First-principles data

PET-OMat-S (machine-learned potential) run on TaIr3O8 (Cmmm) finished: cell volume = 271.4 Å³, number of formula units Z = 2, volume per atom = 11.31 Å³
DFT-r2SCAN run on Cu3PdO6 (P2/m) finished: cell volume (10 atoms) = 100.8 Å³
DFT-r2SCAN run on LaBi12Sc11O36 (P1) finished: cell volume (60 atoms) = 833.4 Å³, volume per atom = 13.89 Å³
DFT-PBE run on ZnCdTe2 (P-4m2) finished: cell volume = 131.0 Å³, number of formula units Z = 1
DFT-PBEsol run on Ti3Al (I4/mmm) finished: cell volume (8 atoms) = 129.4 Å³
r2SCAN+rVV10 run on In5I5Cl (C2/m) finished: cell volume = 845.9 Å³, number of formula units Z = 2
SevenNet-l3i5 (machine-learned potential) run on Cs2La2TeSe3 (P3m1) finished: cell volume = 309.6 Å³, number of formula units Z = 1
HSE06+D3(BJ) run on In2Sb2S3Se3 (R3m) finished: cell volume (hexagonal axes) = 707.9 Å³, number of formula units Z = 3
MACE-MPA-0 (machine-learned potential) run on Mo4AlS8 (F-43m) finished: cell volume = 942.8 Å³, number of atoms in the cell = 52
DFT-HSE06 run on Ti3W2V (P4/mmm) (remark: not the ground state; doubtful: it relaxed to a cell whose proportions differ from the given one's by over 8%) finished: cell volume (6 atoms) = 94.16 Å³
DFT-PBEsol run on ZrNbIn (I4mm) finished: cell volume = 120.8 Å³, number of atoms in the cell = 6
r2SCAN+D3(BJ) run on In2Ga4Te5Se (Cm) finished: cell volume = 750.5 Å³, number of atoms in the cell = 24
DFT-r2SCAN run on La3InO6 (Cmc2_1) finished: cell volume (Z = 4) = 658.0 Å³
SCAN run on A15 Mo3Al finished: cell volume (8 atoms) = 120.1 Å³
DFT-HSE06 run on K3Ta2AsS11 (Cc) finished: cell volume (68 atoms) = 1792 Å³
r2SCAN+D3(BJ) run on SbO (P-3m1) finished: cell volume (Z = 6) = 217.1 Å³, volume per atom = 18.09 Å³